- HgAu3Pd3Ho (space group R-3m, No. 166): vdW-DF3-opt2 theoretical density 15.13 g/cm3, energy relative to competing phases 61 meV per atom, DOS at E_F 0.22 per eV per atom
- Gd2MnCl (space group P63/mmc): PBE theoretical density 6.13 g/cm3, energy relative to competing phases 89 meV per atom, E_coh 3.88 eV atom⁻¹, DOS at E_F 1.08 per eV per atom
- LuAlO3 (space group R3c): r²SCAN+rVV10 theoretical density 8.40 g/cm3, energy relative to competing phases 53 meV per atom, E_coh 7.01 eV atom⁻¹; vs expt.: LuAlO3 (perovskite, Pnma): density = 8.3 g/cm³ (single crystal, Ce-activated)
- Pt4KP (space group P-1, No. 2): r2SCAN theoretical density 9.19 g/cm3
- Ga2Ir2La (space group P4/nmm, No. 129): LDA theoretical density 12.15 g/cm3, DOS at E_F 0.43 per eV per atom
- ZnCuEuP2 (space group P3m1, No. 156): r2SCAN theoretical density 6.14 g/cm3, energy relative to competing phases 17 meV per atom, E_coh 3.64 eV atom⁻¹, DOS at E_F 0.62 per eV per atom
- SrCrF4 (space group P4/mmm): r²SCAN+U theoretical density 3.69 g/cm3, energy relative to competing phases 85 meV per atom; vs expt.: SrCrF4 (I-4c2): density = 4.07 g/cm³ (X-ray density, X-ray diffraction)
- PtPdNi (space group Pmmm, No. 47): PBE theoretical density 14.12 g/cm3, energy relative to competing phases 43 meV per atom, E_coh 4.69 eV atom⁻¹, DOS at E_F 1.66 per eV per atom